Computed values

With the study of adsorption in HSE06+D4 (starting from r2SCAN+rVV10's structures), we obtain for an AlSb2Te2Cl4(10-1) slab (space group P-1) an adsorption energy of CO by HSE06+D4 of -0.29 eV.